Task: estimate the r²SCAN result for Mn2AlC [R3m, rhombohedral].
Answer: L* 77, colour parameter a* 0.00, CIELAB b* 4 and colour coordinate C* (CIELAB) 4

Q: What does r²SCAN give for Y4SnN3 [P63/mmc]?
A: The L* is 68, the colour parameter a* is 0.00, the CIELAB b* is 7 and the colour coordinate C* (CIELAB) is 7.

Q: What does r²SCAN give for Y3IrAu2 [P4/mmm, tetragonal]?
A: The L* is 68, the colour parameter a* is 9, the CIELAB b* is 5 and the colour coordinate C* (CIELAB) is 10.

Task: estimate the r²SCAN result for Pd6AuIn5 [Immm, orthorhombic].
Answer: L* 72, colour parameter a* 17, CIELAB b* 6 and colour coordinate C* (CIELAB) 18

Task: estimate the r²SCAN result for PdPtAu6 [P4/mmm].
Answer: L* 78, colour parameter a* 6, CIELAB b* 0.00 and colour coordinate C* (CIELAB) 6

Q: What does r²SCAN give for Sr2Pt7Al12 [P-6, hexagonal]?
A: The L* is 78, the colour parameter a* is 1, the CIELAB b* is 8 and the colour coordinate C* (CIELAB) is 8.

Task: estimate the r²SCAN result for SrMgAuGa2 [Imm2].
Answer: L* 82, colour parameter a* -7, CIELAB b* 0.00 and colour coordinate C* (CIELAB) 7

Q: What does r²SCAN give for Mg4CuZn2 [R-3m, rhombohedral]?
A: The L* is 91, the colour parameter a* is -3, the CIELAB b* is 0.00 and the colour coordinate C* (CIELAB) is 3.